Simulation summary

When MoCrO4 (Cmmm) is calculated with r2SCAN+U, the largest local moment is 2.43 μ_B, the spontaneous magnetization is 0.73 T and the energy advantage of parallel spin alignment over the best alternative arrangement is 23 meV per magnetic atom.
We ran DFT-r2SCAN on GaMnCuSe3 (Cm) and found that its largest sphere-integrated spin magnetisation is 4.23 μ_B.
We ran SevenNet-l3i5 (machine-learned potential) on Zn2BeMnO4 (I-42m) and found that its single-crystal elastic constant C44 is 75.65 GPa, its isotropic Poisson ratio (VRH) is 0.338, its longitudinal sound speed in the polycrystalline material is 6.391 km s⁻¹, its polycrystalline transverse sound velocity is 3.158 km s⁻¹ and its Debye temperature ΘD from the average sound velocity is 473.5 K.
When Sc3Zn4Sn2 (C2/m) is calculated with DFT-r2SCAN, the real part of the relative permittivity at 633 nm is 4.4 and the Im(ε) at 633 nm is 19.
When MoNa3Cl6 (P-31c) (calculated at 300 K) is calculated with r2SCAN+U+rVV10, the lattice component of thermal conductivity (κl) is 0.99 W/m-K, the κL (isotopically pure) is 0.99 W/m-K, the κL at 100 nm grain size is 0.82 W/m-K, the phonon thermal diffusivity is 0.62 mm²/s, the CV is 1.60 MJ/(m³ K) and the heat-capacity-weighted anharmonic linewidth-to-frequency ratio in percent is 5.0.
We ran DFT-HSE06 on Al3InAs4 (Pmn21) and found that its computed band gap is 2.1 eV.
When C26H36N2O12Zn3 (P-1) is calculated with r2SCAN+rVV10, the average volume per atom is 9 A^3/atom.
We ran r2SCAN with spin–orbit coupling on HfTiMnFe (P4mm) and found that its mL(Mn) with spins along the a direction is -0.012 μ_B.
When Zr6CBi (R-3) is calculated with DFT-r2SCAN (remark: metallic, and in good metals electrons carry most of the heat), the Pugh ratio (K/G) is 1.93, the longitudinal sound velocity is 4.97 km s⁻¹, the transverse wave speed cT is 2.75 km s⁻¹, the average sound speed v_avg is 3.07 km s⁻¹, the Debye temperature is 329 K and the lower limit of lattice thermal conductivity is 0.76 W/m-K.
We ran DFT-PBEsol on NbHf3CN3 (Immm) (at the lattice parameters of Hf3ZrCN3) and found that its electrical resistivity at 300 K is 22 μΩ cm.
We ran DFT-r2SCAN on Ru2Sm2O7 (Fd-3m) and found that its first-neighbor distance r(Ru–O) is 2.01 Å and its first-neighbor distance r(Sm–O) is 2.23 Å.
We ran MACE-MPA-0 (machine-learned potential) on Pd2Ni3Co (P3m1) and found that its bulk elastic modulus is 185 GPa.
When Ag6TeO6 (R-3) (calculated at 300 K) is calculated with DFT-r2SCAN, the force from third-order IFCs as % of that from second-order IFCs at classical thermal displacements is 19, the percentage contribution of four-phonon processes to the scattering of heat-carrying phonons is 20 and the Wigner coherence term as a percentage of total κL is 34.
When amorphous Hf–Ta–Si–O (11.4 at.% Hf, 10.4 at.% Ta, 9.8 at.% Si and 68.4 at.% O) is calculated with r2SCAN+rVV10 (remark: a learned potential made the glass), the electronic contribution to the dielectric constant is 3.53 and the static dielectric constant ε0 is 12.6.
We ran DFT-r2SCAN on Hg2Y (P6/mmm) and found that its per-atom electron population of the occupied Y(4d) states is 2.5, its normalized first moment of the occupied Y 4d projected density of states about EF is -2.20 eV, its per-atom electron population of the occupied Hg(5d) states is 9.9 and its normalized first moment of the occupied Hg 5d projected density of states about EF is -7.86 eV.
When Cu2YCl6 (P-1) is calculated with r2SCAN+U+rVV10, the energy above the convex hull is 63 meV atom⁻¹ and the crystallographic density Dx is 3.25 g/cm3.